| formula | symmetry | system | functional | remark | result |
|---|---|---|---|---|---|
| rhombohedral NiPtF6 (01-12) surface | R-3 | terminated by a half-occupied layer of F, with 2 F and NiPt beneath | r²SCAN+U | - | filled surface states above valence top 0.24 eV; empty surface states below conduction bottom 0.12 eV; tensile surface stress averaged over directions 0.5 N/m |
| crystalline Ir on a-Al2O3, with 2 interfacial O atoms per nm² | - | - | r²SCAN | a learned potential made the glass | work function of the parted electrode 5.951 eV; unrelaxed work of separation 1.611 J/m² |
| cubic IrSbTe | P2_13 | - | a photovoltaic cell's simulation (drift-diffusion, with HSE06's gap and AMSET on r²SCAN's bands) | - | cell efficiency in sunlight 9.5 %; fill factor in sunlight 72 %; short-circuit current per watt in sunlight 242 mA/W; open-circuit voltage in sunlight 0.54 V |
| MnCo2Ga3 | P4/mmm | - | MS1 | doubtful | formation energy -0.29 eV per atom |
| rhombohedral La2CoAlO6 | R-3 | 300 K | r²SCAN+U | - | cubic forces at classical thermal displacements percent of harmonic 13; four phonon percent of heat carrying phonons scattering 10; tunnelling percent of conductivity 9 |
| BaSrCrTaO6 | F-43m | at 4 GPa | GGA-PBEsol | not the ground state; without LO-TO splitting | highest zone-center phonon 834 cm⁻¹ |
| tetragonal MgCuAl | I4mm | - | GGA-PBEsol | - | density of states within about 0.2 eV of the Fermi level 0.314 states/eV per atom; mean Fermi velocity 9.807 10⁵ m/s; shear modulus (Hill average) 30.31 GPa; Young's modulus (Hill average) 80.33 GPa; elastic constant C11 102.4 GPa; elastic constant C12 61.28 GPa |
| monoclinic YMoN3 | P2_1/m | - | r²SCAN | - | bulk over shear modulus 2.63; longitudinal sound speed 6.40 km/s; transverse sound speed 3.22 km/s; mean sound speed 3.61 km/s; Debye temperature 432 K; minimum lattice thermal conductivity 1.2 W/(m K) |
| AlPaTiO6 | P-31c | - | r²SCAN | - | electron density of states mass 11 m_e; effective density of conduction states at 300 K 8.8e+20 per cm³; distance to the next conduction band 0.00 eV; hole mass 3.1 m_e; hole density of states mass 10 m_e; effective density of valence states at 300 K 8.4e+20 per cm³ |
| cubic GeBr2 (100) surface | Fd-3m | - | r²SCAN | - | surface energy 0.05 J/m² |
| triclinic MgGe2O5 | P-1 | chromium incorporated on the magnesium sublattice | r²SCAN with HSE06 band edges | further charges may be stable | emission width at 300 K (electron capture at charge +2) 0.66 eV |
| orthorhombic Ti2IrZn | Cmcm | recoil-free γ-ray resonance absorption by iridium-193 | r²SCAN | - | isomer shift against Ir metal (Ir) 1.73 mm/s |